Ti2MnFe9N3 (P-3m1) by DFT-PBEsol (remark: doubtful; another spin order may be lower) → total spin moment 7.76 μB/formula unit
Cu3SiBS5 (P1) by r2SCAN+rVV10 → total spin moment 0.00 μB/formula unit